The (0001) surface of LaZnAsO [R-3m] (ending in Zn over As, from the bulk band edges) was studied in HSE06, where its surface ionisation energy equals 4.70 eV.
CuAuO$_{2}$ [C2/m] was studied in r²SCAN, where its copper site moment equals 0.19 Bohr magnetons and its oxygen site moment equals 0.04 Bohr magnetons.
Within PBEsol+DMFT, Co$_{5}$As [Cmmm] is found to have a maximum dynamically screened moment of a d shell in the paramagnetic state of 0.630 Bohr magnetons, a largest instantaneous d-shell moment m$_{inst}$ of 1.554 Bohr magnetons and a QP mass enhancement of 1.951.
ScNiRhIn [F-43m] was studied in r²SCAN, where its unscreened plasma energy of the conduction electrons equals 5.03 eV, its first (lowest) plasmon energy equals 13.35 eV, its solar energy absorption of an opaque layer equals 45 %, its visible light transmittance of a 10 nm film equals 33 % and its average interband ε₂ between 800 and 2500 nm equals 22.
Al$_{4}$PAs$_{3}$ [P$\bar{4}$m2] was studied in PBEsol, where its calculated minimum direct band gap equals 1.321 eV.
Within HSE06, Cs$_{2}$UMo$_{3}$O$_{12}$ [P2/c] is found to have a max. abs. magnetic moment per Mo atom (within atomic spheres) of 0.46 Bohr magnetons.
sodium tetrachlorogallate [P2$_{1}$2$_{1}$2$_{1}$] was studied in r2SCAN+rVV10, where its average second-order on-site IFC of Na atoms equals 22 N/m, its average second-order on-site IFC of Ga atoms equals 240 N/m and its average second-order on-site IFC of Cl atoms equals 89 N/m.
Within r²SCAN, NdFe2Si2(103) [I4/mmm] (outermost layer Fe, subsurface Si) (remark: 4f moments left out) is found to have an on-site magnetic moment μ of the outermost Fe atoms of 2.60 Bohr magnetons.
A Mg-on-Zn substitution ($\mathrm{Mg_{Zn}}$) (site 1 of 3) in CaZn$_{11}$ [I4$_{1}$/amd] (1 in 22) was studied in r2SCAN+D4, where its mean density of states in a window of roughly ±0.4 eV centred on E$_{F}$ equals 0.187 states/eV per atom.
KReH$_{2}$Cl$_{8}$ [P$\bar{1}$] was studied in r2SCAN+rVV10, where its conduction-band effective mass equals 5.40 m₀.
Within r2SCAN+rVV10, a-Al$_{0.57}$Si$_{0.43}$O$_{0.703}$N$_{0.675}$ (remark: a learned potential made the glass; this method failed its lab check; its conductivities tend to be low) is found to have an Allen–Feldman thermal conductivity κ$_{AF}$ at 300 K of 1.37 W/(m·K) and a thermal diffusivity α at 300 K of 0.610 mm²/s.
Within r2SCAN+rVV10, RbAsPo2 [R-3m] is found to have a DOS effective mass m$_{d}$* of the conduction band of 0.084 m₀, an effective density of states in the conduction band at 300 K of 6.1e+17 cm^-3, an energy difference between the first and second conduction bands of 1.57 eV, an effective hole mass of 0.86 m₀, a valence band DOS mass of 4.6 m₀ and a valence-band effective DOS at 300 K of 2.5e+20 cm^-3.
Within HSE06+SOC, conduction electrons in YHSe [P$\bar{6}$m2] is found to have a Seebeck coefficient S at T = 900 K and doping concentration 1e+18 cm⁻³ of -486 μV K⁻¹, a Seebeck coefficient S at T = 900 K and doping concentration 1e+19 cm⁻³ of -292 μV K⁻¹ and a Seebeck coefficient S at T = 900 K and doping concentration 1e+20 cm⁻³ of -141 μV K⁻¹.
Ti$_{2}$I$_{3}$Cl$_{3}$ [Pm] was studied in r2SCAN+U+rVV10 shifted to the HSE06 gap, where its n(0) equals 2.15, its high-frequency relative permittivity equals 4.62, its n at 589 nm equals 2.33, its long-wavelength Δn equals 0.242, its birefringence at a wavelength of 589 nm equals 0.355 and its photon energy at which the direct absorption coefficient reaches 1 μm⁻¹ equals 2.36 eV.
In$_{3}$AlF$_{6}$ [Fmmm] was studied in HSE06+SOC, where its Seebeck coefficient S of the undoped material at 900 K equals -291 μV K⁻¹.
Antisite Ga on the Ge sublattice ($\mathrm{Ga_{Ge}}$) in MgGa$_{2}$GeN$_{4}$ [I$\bar{4}$2m] was studied in r2SCAN with HSE06 band edges (remark: further charges may be stable), where its number of unpaired electrons in the 0 charge state equals 1 and its number of unpaired electrons in the -1 charge state equals 0.00.